{"formula": "ErNiGe2", "sg": "Immm, #71", "xc": "DFT-r2SCAN", "energy above the hull (EAH) [meV per atom]": 0.0, "DOS at EF [per eV per atom]": 0.35, "bare Sommerfeld coefficient [mJ/(mol K²)]": 3.28, "ρ_calc [g cm⁻³]": 9.01}
{"formula": "Sr2Pd4Sn3", "sg": "Cmce, #64", "xc": "DFT-r2SCAN", "energy above the hull (EAH) [meV per atom]": 31, "E_coh [eV/atom]": 4.02, "DOS at EF [per eV per atom]": 0.43, "bare Sommerfeld coefficient [mJ/(mol K²)]": 9.09, "ρ_calc [g cm⁻³]": 8.05, "formation energy per atom including spin-orbit coupling [eV/atom]": -0.710}
{"formula": "Fr2TlBr4", "sg": "I4/mmm, #139", "xc": "r2SCAN+rVV10", "energy above the hull (EAH) [meV per atom]": 31, "DOS at EF [per eV per atom]": 0.13, "bare Sommerfeld coefficient [mJ/(mol K²)]": 2.10, "ρ_calc [g cm⁻³]": 5.46, "formation energy per atom including spin-orbit coupling [eV/atom]": -1.435}
{"formula": "NbCuAl2", "sg": "P4/mmm, #123", "xc": "DFT-r2SCAN", "energy above the hull (EAH) [meV per atom]": 39, "E_coh [eV/atom]": 4.77, "DOS at EF [per eV per atom]": 0.25, "bare Sommerfeld coefficient [mJ/(mol K²)]": 2.36, "ρ_calc [g cm⁻³]": 5.92}
{"formula": "MoRu3", "sg": "Pmmn, #59", "xc": "DFT-r2SCAN", "energy above the hull (EAH) [meV per atom]": 15, "E_coh [eV/atom]": 6.17, "DOS at EF [per eV per atom]": 0.98, "bare Sommerfeld coefficient [mJ/(mol K²)]": 9.24, "ρ_calc [g cm⁻³]": 11.85}
{"formula": "NbRu2Zn", "sg": "Fm-3m, #225", "xc": "DFT-r2SCAN", "energy above the hull (EAH) [meV per atom]": 0.0, "E_coh [eV/atom]": 5.45, "DOS at EF [per eV per atom]": 0.82, "bare Sommerfeld coefficient [mJ/(mol K²)]": 7.76, "ρ_calc [g cm⁻³]": 10.32}
{"formula": "Y2IrGe", "sg": "P21/m, #11", "xc": "DFT-r2SCAN", "energy above the hull (EAH) [meV per atom]": 22, "E_coh [eV/atom]": 5.75, "DOS at EF [per eV per atom]": 0.70, "bare Sommerfeld coefficient [mJ/(mol K²)]": 6.60, "ρ_calc [g cm⁻³]": 8.20, "formation energy per atom including spin-orbit coupling [eV/atom]": -0.933}
{"formula": "V12IrGa3", "sg": "Pmmm, #47", "xc": "DFT-r2SCAN", "energy above the hull (EAH) [meV per atom]": 25, "E_coh [eV/atom]": 4.81, "DOS at EF [per eV per atom]": 1.06, "bare Sommerfeld coefficient [mJ/(mol K²)]": 40.0, "ρ_calc [g cm⁻³]": 7.80, "formation energy per atom including spin-orbit coupling [eV/atom]": -0.327}